Calculated properties

formula; symmetry; method; result
CdZn2Ca3S3Se3; P31m, no. 157; DFT (PBEsol); "volume of the unit cell 326.5 Å³; number of formula units Z 1"
Sr2NiMoO6 (strontium nickel molybdate); Fm-3m, no. 225; r2SCAN+U; conventional cell volume (Z = 4) 489.2 Å³
MgIn2S4; I-4; DFT (r2SCAN); unit cell volume (Z = 2) 357.7 Å³
Np3InRb3S8; R-3m, no. 166; r2SCAN+rVV10; "volume of the unit cell (hexagonal axes, 45 atoms) 1310 Å³; volume per atom 29.10 Å³"
ordered Hf0.5Ti0.5O2; Cmmm, no. 65; DFT (PBEsol); cell volume V (12 atoms) 136.1 Å³
SnSi4C; P3m1, no. 156; DFT (PBEsol); volume of the conventional unit cell (Z = 1) 110.5 Å³
Cd3S2Se; R3m, no. 160; DFT (LDA); "cell volume V (hexagonal axes, Z = 3) 457.6 Å³; volume per atom 25.42 Å³"
RhTe2; Pnnm; r2SCAN+rVV10; volume of the conventional unit cell (6 atoms) 142.9 Å³
hexagonal rhenium diboride; -; DFT (r2SCAN); "unit cell volume 54.48 Å³; number of formula units Z 2"
SnHfF6; R-3, no. 148; DFT (r2SCAN); "cell volume (hexagonal axes) 489.6 Å³; number of formula units Z 3; volume per atom 20.40 Å³"
Sr2Sc2(B2O5)(BO3)2; P-1; r2SCAN+rVV10; unit cell volume (19 atoms) 217.9 Å³
LiSrSb; Pnma; DFT (r2SCAN); "unit cell volume 330.5 Å³; number of atoms in the cell 12; volume per atom 27.54 Å³"
Co2AgF6; C2/m, no. 12; r2SCAN+U; "cell volume V 230.0 Å³; number of formula units Z 2; volume per atom 12.78 Å³"
Al2Ga2In3N7; I-4m2, no. 119; vdW-DF3-opt1; "volume of the unit cell 358.2 Å³; number of formula units Z 2"
Au5SbS4; P-1, no. 2; r2SCAN+rVV10; cell volume V (Z = 2) 514.6 Å³
Zn3N2; R-3m; DFT (r2SCAN); "volume of the conventional unit cell (hexagonal axes) 194.2 Å³; number of formula units Z 3"